Ag2ZnSnS4 (space group I-4), Ag on Zn's site / DFT-HSE06 / E(0/−) - E$_{VBM}$ 0.38 eV / E$_{CBM}$ - E(0/−) 1.25 eV
pyrite-type SiN$_2$ / DFT-r2SCAN / ω$_{LO}$,max 912 1/cm
K5CuSb2 (space group R-3m) / r2SCAN+rVV10 / K-projected mean phonon frequency 96 1/cm / Cu-projected mean phonon frequency 120 1/cm / Sb-projected mean phonon frequency 83 1/cm
TlBi$_2$O$_4$Br (space group No. 123) / DFT-r2SCAN / bulk modulus B$_0$ 71 GPa
Bi3Ga5O12 (space group Ia-3d), Ga on Bi's site / DFT-HSE06 (remark: further charges may be stable) / E(0/2−) - E$_{VBM}$ 3.23 eV / E$_{CBM}$ - E(0/2−) 1.18 eV
RaAu$_2$F$_{12}$ (space group No. 115) / r2SCAN+rVV10 shifted to the HSE06 gap / long-wavelength index of refraction 1.68 / high-frequency dielectric constant 2.84 / real refractive index (589 nm) 1.72 / long-wavelength refractive-index anisotropy 0.003 / birefringence Δn at 589 nm 0.008 / Abbe number V$_d$ 24
Ti$_3$AgC (space group No. 221) / DFT-r2SCAN / real permittivity ε′ at 633 nm 11 / ε″(633 nm) 28
NaLiNi(PO$_4$)F (space group No. 14) / r2SCAN+U / mean atomic spin moment of nickel including its induced spin density 2 Bohr magnetons